When the amorphous SiO2/largely crystalline HfO2 stack with an Ga–Be oxide layer, 75% Ga and 25% Be is calculated with r²SCAN with HSE06's opening (remark: a learned potential made the glass), the calculated slab energy gap (Ec − Ev) is 4.842 eV.